First-principles data

| compound | symmetry | method | remark | result |
|---|---|---|---|---|
| AuCuZr₂ | I4/mmm, No. 139 | PET-OMat-S (machine-learned potential) | doubtful: it relaxed to a cell whose proportions differ from the given one's by over 8% | cell volume V 149.4 Å³; number of formula units Z 2; volume per atom 18.67 Å³ |
| Ir₃Mg | Imm2, No. 44 | hybrid DFT (HSE06) | - | cell volume V (Z = 2) 113.5 Å³; volume per atom 14.19 Å³ |
| CsCl-type GaRh | - | PBE+D3 | - | volume of the unit cell 27.06 Å³; number of formula units Z 1; volume per atom 13.53 Å³ |
| Ta2S5 | Cmmm | PET-OMAD-S (machine-learned potential) | - | cell volume V (Z = 2) 333.9 Å³ |
| ordered NbAs₀.₅P₀.₅ | Pc, No. 7 | DFT (r2SCAN) | - | cell volume (8 atoms) 134.2 Å³; volume per atom 16.78 Å³ |
| Ag₂FrRbTe₂ | C2/m, No. 12 | PET-MAD-S 1.6 (machine-learned potential) | - | cell volume (12 atoms) 444.5 Å³ |
| Al3BP2As2 | Pmm2 | SevenNet-0 (machine-learned potential) | - | unit cell volume (Z = 1) 155.4 Å³; volume per atom 19.43 Å³ |
| B₂Ga₂N₃Sb | P3m1, No. 156 | r2SCAN+rVV10 | - | cell volume (Z = 1) 108.4 Å³ |
| Be₂Cd₂HgS₅ | R3m, No. 160 | DFT-PBEsol | - | unit-cell volume (hexagonal axes, Z = 3) 608.4 Å³ |
| As₂Ga₆N₃Sb | Cm, No. 8 | DFT (r2SCAN) | - | unit cell volume (24 atoms) 414.4 Å³; volume per atom 17.27 Å³ |
| orthorhombic langbeinite-type Co₂K₂O₁₂S₃ | - | r2SCAN+U | - | cell volume (Z = 4) 983.4 Å³ |
| AlAuY | Pnma, No. 62 | DFT (r2SCAN) | - | volume of the unit cell 248.9 Å³; number of formula units Z 4; volume per atom 20.74 Å³ |
| CrRh₂ | I4/mmm, No. 139 | DFT (r2SCAN) | - | cell volume V 81.12 Å³; number of atoms in the cell 6 |
| GeIn₅ | P2/m, No. 10 | SG4 | - | unit cell volume (6 atoms) 145.3 Å³; volume per atom 24.22 Å³ |
| ordered Sn₀.₂₅Si₀.₇₅C | P4̄3m, No. 215 | DFT-PBEsol | - | cell volume V 94.06 Å³; number of atoms in the cell 8; volume per atom 11.76 Å³ |
| Ni₃PdSe₆ | R3, No. 146 | DFT (r2SCAN) | - | unit-cell volume (hexagonal axes, Z = 3) 544.8 Å³ |
| Mn2In2O7 | Fd-3m | hybrid DFT (HSE06) | - | volume of the unit cell (88 atoms) 909.9 Å³; volume per atom 10.34 Å³ |
| SiTaTi | Fmmm, No. 69 | DFT (r2SCAN) | - | volume of the conventional unit cell (Z = 8) 377.5 Å³ |
| In2Ga3AlAs6 | P3m1 | DFT-PBEsol | - | volume of the conventional unit cell 293.6 Å³; number of formula units Z 1; volume per atom 24.46 Å³ |
| Ti2Al2N | R-3m | DFT (r2SCAN) | - | unit cell volume (hexagonal axes) 208.4 Å³; number of formula units Z 3 |
| CsCdIBr2 | P4/mmm | DFT (r2SCAN) | - | cell volume V 184.8 Å³; number of formula units Z 1 |
| Be₂GeSb₄Sn | I4̄, No. 82 | DFT (r2SCAN) | - | unit cell volume 430.0 Å³; number of formula units Z 2; volume per atom 26.87 Å³ |
| Ag₂Br₂Cl₄InLi | P1, No. 1 | vdW-DF-C09 | - | unit cell volume (Z = 1) 234.7 Å³ |
| AgIn₅Te₈ | P4̄2m, No. 111 | r2SCAN+rVV10 | - | cell volume V 488.9 Å³; number of atoms in the cell 14 |
| B₆CeCrFe | Imm2, No. 44 | DFT (r2SCAN) | - | unit cell volume (Z = 2) 164.3 Å³; volume per atom 9.130 Å³ |
| AuTiZr₂ | P4/mmm, No. 123 | r2SCAN-L | - | conventional cell volume (4 atoms) 80.60 Å³; volume per atom 20.15 Å³ |
| Pb3O4 | P42/mbc | DFT (r2SCAN) | - | cell volume (28 atoms) 526.7 Å³; volume per atom 18.81 Å³ |
| AsBiOS₂ | P4/nmm, No. 129 | BEEF-vdW | - | unit-cell volume 200.2 Å³; number of atoms in the cell 10 |
| C₁₁H₂₄Cl₆In₂Te₂ | P1̄, No. 2 | rVV10 | - | volume of the unit cell 1192 Å³; number of formula units Z 2; volume per atom 13.24 Å³ |
| Ni₄TaV | Pmmn, No. 59 | PET-OMat-S (machine-learned potential) | - | conventional cell volume (Z = 2) 148.8 Å³ |
| AlIn₂Sb₃ | P3m1, No. 156 | DFT-PBEsol | - | cell volume V 196.4 Å³; number of formula units Z 1 |
| Si₅Sn | P2/m, No. 10 | DFT (r2SCAN) | - | unit cell volume (Z = 12) 1621 Å³ |